DFT results

r²SCAN+D3(BJ) gives C5H5BrClN in Pca21 (at 1.5 GPa) a longest H–X distance (X = first-shell neighbor) of 1.081 Å and a volume strain εV of -8.061 %.